HSE predicts that LaCuO3 (R-3c) has a near-Fermi-level density of states (DOS, window half-width ≈ 0.4 eV) of 0.183 states/eV per atom.